Calculated properties

Task: estimate the r²SCAN result for W3Mo3Al2 (R32).
Answer: heat of formation -0.2 eV atom⁻¹